DFT results

* Zr₃N (#167): r2SCAN meta-GGA (remark: the crystal is unstable) exothermicity of the reaction with Mg(s) 0.09 eV per Mg atom
* Ga₂Mg₃Y (#71): r2SCAN meta-GGA exothermicity of the reaction with Mg(s) 0.00 eV per Mg atom, weight gain in the first step of magnesium uptake 0.0 %